Simulation summary

Compound & Space group & Functional & Result \\
\hline
ZnCuY₄ & P4/mmm & DFT (LDA) & unit cell volume (6 atoms) 141.1 Å³ \\
BiTaO4 & Cmc21 & SevenNet-l3i5 (machine-learned potential) & unit cell volume 349.5 Å³; number of formula units Z 4 \\
InAuCuSb & P3m1 & PET-OMat-S (machine-learned potential) & unit cell volume (4 atoms) 84.97 Å³ \\
AgRu & Pm3̄m & DFT-PBEsol & unit cell volume 29.84 Å³; number of formula units Z 1 \\